Computed values

With r²SCANh, we obtain for Fr$_2$Ga$_2$As$_2$O [C2/m] a unit cell volume (14 atoms) of 386.5 Å³ and a volume per atom of 27.60 Å³. With HSE, we obtain for CaZnGe [Cmcm] a unit cell volume of 264.4 Å³ and a number of atoms in the cell of 12.